Calculated properties

According to HSE06 + SOC, mobile holes (h⁺) in monoclinic SnTiSr2O6 (space group C2/m, no. 12) has a Seebeck coefficient at 600 K (doping 1e+18 per cm³) of 784 μV/K, a Seebeck coefficient at 600 K (doping 1e+19 per cm³) of 586 μV/K, a Seebeck coefficient at 600 K (doping 1e+20 per cm³) of 389 μV/K and a Seebeck coefficient at 600 K (doping 1e+21 per cm³) of 200 μV/K. At the strained cells' levels (r2SCAN, without spin-orbit coupling) level, tetragonal ordered Mg0.75Hg0.25Te (space group I-42m, no. 121) (temperature: 900, bands: hse06, carriers: holes, doping: 19) shows a holes' deformation potential of 1.0 eV.